{"compound": "K3NO3", "space_group": "I4cm, no. 108", "system": "chlorine atom occupying an oxygen lattice site (6-fold site), on 1 of 12 sublattice sites", "method": "AM05", "total spin moment per cell [Bohr magnetons]": 0.998, "max. atomic spin moment ms [Bohr magnetons]": 0.201}